Calculations on BiSeAt (P3m1) with r²SCAN+rVV10 yield an energy above hull of 0.0 meV/atom, a density of 7.76 g/cm³ and a formation energy with spin-orbit coupling of -0.286 eV/atom.
Calculations on C34H32CoN6O6 (P-1) with r²SCAN+rVV10 yield an elastic constant (C44) of 12.5 GPa, an elastic constant (C55) of 10.8 GPa, an elastic constant (C66) of 11.0 GPa, an elastic constant (C14) of 4.3 GPa, an elastic constant (C15) of -5.0 GPa and an elastic constant (C16) of -1.5 GPa.
Calculations on HgGaBr4 (P-1) with RS-DDH yield a calculated smallest direct gap of 4.194 eV.
With DFT (r2SCAN), we obtain for NiCuAs (P4/nmm) a states at the Fermi level per eV per atom of its element (Ni 3d) of 0.90, a states at the Fermi level per eV per atom of its element (Cu 3d) of 0.19, a states at the Fermi level per eV per atom of its element (As 4s) of 0.054 and a states at the Fermi level per eV per atom of its element (As 4p) of 0.55.
With DFT (r2SCAN), we obtain for MgInAlS4 (I-4) an electron density of states mass of 0.33 m_e, an effective density of conduction states at 300 K of 4.7e+18 per cm³, a distance to the next conduction band of 0.95 eV, a hole mass of 2.6 m_e, a hole density of states mass of 6.7 m_e and an effective density of valence states at 300 K of 4.3e+20 per cm³.
Calculations on MgPt5Al2 (I4/mmm) with DFT (r2SCAN) yield a states at Fermi level with spin-orbit coupling of 0.29 per eV per atom and a cohesive energy with spin-orbit coupling of 5.21 eV/atom.
With DFT (r2SCAN), we obtain for Ba5Ga6H2 (P-3c1) an electron mass (in the ab plane) of 1.4 m_e and an electron mass (along c) of 0.71 m_e.
With DFT (r2SCAN), we obtain for Th2N2Se (P-3m1) (at 300 K) a lattice thermal conductivity within one 100 nm grain (a) of 11 W/(m K), a lattice thermal conductivity within one 100 nm grain (b) of 11 W/(m K) and a lattice thermal conductivity within one 100 nm grain (c) of 4.2 W/(m K).